At the DFT-r2SCAN level, tetragonal yttrium cobalt ruthenium boride YCoRuB2 in I-4m2 shows a Drude plasma frequency of 2.68 eV, a root-mean-square Fermi velocity of 4.40 ×10⁵ m/s, a figure of merit ρ0λ of 31.1 ×10⁻¹⁶ Ω m², a smallest principal plasma frequency of 1.90 eV, a ħω_p (max) of 3.00 eV and a ρλ product along the best axis of 25.6 ×10⁻¹⁶ Ω m².